Simulation summary

indium-silver-germanium-tellurium glass (12 at.% In, 5 at.% Ag, 17 at.% Ge and 66 at.% Te); r2SCAN+rVV10 (remark: a learned potential made the glass); constant-volume specific heat (harmonic approximation, 500 K): 0.214 kJ/(kg K); constant-volume specific heat (harmonic approximation, 600 K): 0.214 kJ/(kg K)